r²SCAN+rVV10 run on amorphous C35H34Si31 at 1.958 g/cm³ (remark: a learned potential made the glass) finished: pressure = -4.4 GPa
r²SCAN+rVV10 run on amorphous Si0.46N0.4H0.14 (density 2.864 g/cm³) (remark: a learned potential made the glass) finished: pressure = 4.6 GPa